DFT results

We ran DFT-r2SCAN on BaMgPb (space group No. 129) and found that its magnetic moment is 0.00 μB per formula unit.
When K2Pd3S4 (space group No. 70) is calculated with DFT-r2SCAN, the net moment per formula unit is 0.00 μB.
When KNa2NiO2 (space group No. 139) is calculated with DFT-PBEsol (remark: other calculations of this phase find no net moment), the net magnetic moment is 1.00 μB per formula unit.
We ran DFT-PBEsol on ThCr2Si2-type LaIr2Si2 and found that its net moment is 0.00 μB per formula unit.
When cobalt(III) oxide (Co2O3) (space group No. 141) is calculated with r²SCAN+U, the net moment per formula unit is 0.00 μB.
We ran DFT-r2SCAN on AgCu3V2F12 (space group Cmmm) (remark: another spin order may be lower) and found that its total spin moment is 3.33 μB/formula unit.
We ran DFT (LDA) on Ir2TaAl (space group No. 139) and found that its magnetic moment is 0.00 μB per formula unit.
When Hg4As2IBr (space group No. 51) is calculated with r²SCAN+rVV10, the net moment is 0.00 μB per formula unit.
When LiCuSc2Se4 (space group No. 6) is calculated with r²SCAN+rVV10, the magnetic moment is 0.00 μB/formula unit.
When CuMgMnPtSe4 (space group No. 115) is calculated with DFT-r2SCAN, the magnetic moment is 0.00 μB per formula unit.
When Ba2Zr10Sb2N5 (space group I-4m2) is calculated with DFT-r2SCAN, the net magnetic moment is 0.00 μB per formula unit.
We ran DFT (LDA) on KCo2Se2 (space group No. 139) (remark: other calculations of this phase find no net moment) and found that its net moment per formula unit is 1.53 μB.
When MnReCl6 (space group C2) is calculated with r²SCAN+U, the net magnetic moment per formula unit is 0.00 μB.
When ZrNb6C (space group No. 139) is calculated with r²SCAN+rVV10, the net magnetic moment is 0.00 μB per formula unit.
When ThCo2 (space group No. 191) is calculated with DFT-r2SCAN, the total spin moment per formula unit is 0.00 μB.
When Bi3Sb (space group R3m) is calculated with rev-vdW-DF2, the total magnetic moment is 0.00 μB/formula unit.
When Cs2PdAuI5 (space group No. 123) is calculated with DFT-r2SCAN, the net magnetic moment is 0.00 μB per formula unit.
We ran r²SCAN+rVV10 on MgGaF3 (space group R3m) and found that its magnetic moment is 0.00 μB/formula unit.
When MgTiNbSn (space group No. 40) is calculated with DFT-r2SCAN, the total spin moment is 0.00 μB per formula unit.
We ran DFT-r2SCAN on TlAsSe2 (space group No. 1) and found that its net moment is 0.00 μB per formula unit.
We ran DFT-r2SCAN on Hf3CoRhCuAl3 (space group P-6) and found that its magnetic moment per formula unit is 0.44 μB.
When CaNiO2 (space group No. 123) is calculated with r²SCAN-L, the total spin moment is 0.25 μB per formula unit.
We ran r²SCAN+rVV10 on Cr2SeSBr2 (space group No. 25) (remark: the magnetic order is undecided) and found that its magnetic moment is 6.0 μB/formula unit.
We ran DFT-r2SCAN on V12Ga3Al (space group Pmmm) and found that its net magnetic moment is 0.00 μB per formula unit.